{"formula": "La2Co2O3Se2", "sg": "I4/mmm", "xc": "DFT (r2SCAN)", "unit cell volume [Å³]": 306.0, "number of atoms in the cell": 18}
{"formula": "D022 vanadium trialuminide", "sg": "I4/mmm", "xc": "MACE-MPA-0 (machine-learned potential)", "unit cell volume [Å³]": 113.8, "number of formula units Z": 2}
{"formula": "bcc calcium", "xc": "DFT (LDA)", "cell volume [Å³]": 75.44, "number of atoms in the cell": 2}
{"formula": "CaBaZr2O6", "sg": "P4/mmm", "xc": "DFT (LDA)", "cell volume [Å³]": 138.9, "number of formula units Z": 1, "volume per atom [Å³]": 13.89}